Calculated properties

Calculations on ThCuKSeS$_2$ [Cmcm, no. 63] with r2SCAN+rVV10 yield a zz component of the K electric-field-gradient tensor in its principal axis system of 0.60 ×10²¹ V/m², a K quadrupolar asymmetry parameter η$_Q$ of 0.01, a magnitude of C$_Q$(K) of 0.871 MHz, a position of the highest-frequency peak in the potassium NQR spectrum of 0.435 MHz, a zz component of the Cu electric-field-gradient tensor in its principal axis system of -1.22 ×10²¹ V/m² and a Cu quadrupolar asymmetry parameter η$_Q$ of 0.57.

Calculations on N$_\text{Te}$ in GeSb$_2$Te$_4$ [R3m, no. 160] (Wyckoff position 3a (0, 0, 0.11)) with r2SCAN+rVV10 with HSE06 band edges yield a trap level E$_t$ − E$_v$ (0/-) of 0.00 eV and a trap depth E$_c$ − E$_t$ (0/-) of 0.40 eV.

With r2SCAN+rVV10, we obtain for CH7CuN9 [C2/c] a hydrostatic pressure coefficient of the energy gap of -72.4 meV/GPa, a theoretical V(dE_g/dV) of 1.72 eV, a theoretical direct-gap volume deformation potential a$_V$ of 1.46 eV, a relative change in magnetic moment per unit volumetric strain, (dM/M)/(dV/V) of 0.03 and a B of 23.7 GPa.

Calculations on Al$_2$HfSc$_9$ [P4/mmm, no. 123] with r²SCAN (remark: metallic, and in good metals electrons carry most of the heat) yield a B/G ratio of 1.71, a longitudinal sound velocity of 5.45 km/s, a transverse elastic wave velocity v$_t$ of 3.13 km/s, an average sound speed v$_{avg}$ of 3.47 km/s, a T$_{Debye}$ of 366 K and an amorphous limit of the lattice thermal conductivity of 0.82 W m⁻¹ K⁻¹.